At the r²SCAN+rVV10 level, KPd2In3 [Cmcm, orthorhombic] shows a bulk modulus of 55 GPa.

According to r²SCAN+rVV10 with HSE06 band edges, a missing lanthanum atom (v_La) in LaBi3Te6 [P21/m, monoclinic] (growth conditions giving the lowest defect formation energy) (remark: further charges may be stable) has a formation energy with Fermi level at valence band top (charge +1) of 1.82 eV, a formation energy with Fermi level at valence band top (charge -1) of 1.93 eV, a formation energy with Fermi level at valence band top (charge -2) of 2.43 eV and a formation energy with Fermi level at valence band top (charge -3) of 2.53 eV.

According to HSE06 hybrid DFT, a missing selenium atom (v_Se) in MgCdZn2Se4 [I-42m, tetragonal] has a transition level above valence band (+2/0) of 1.32 eV and a transition level below conduction band (+2/0) of 1.11 eV.

According to HSE06 hybrid DFT, Ga3AlBAs5 [R3m, rhombohedral] has a theoretical band gap of 0.71 eV.